According to r2SCAN+rVV10, an interstitial silver atom in orthorhombic Mg14SnTe16 [Imm2, no. 44] has an effective volume of one added silver atom of 29.4 Å³ and a change in total cell magnetisation on addition of one silver atom of 0.00 μB.